{"formula": "tetragonal Al2 La1 Zn2", "sg": "I4/mmm", "xc": "r²SCAN", "plasma frequency [eV]": 4.8, "root mean square electron velocity on the Fermi surface [×10⁶ m/s]": 0.76, "N_↑(EF) + N_↓(EF) [per eV per atom]": 0.30, "electron-phonon coupling parameter λep": 0.28, "transport e-ph coupling strength (λtr)": 0.28, "energy below which phonons contribute 50% of the transport coupling constant λtr [meV]": 15}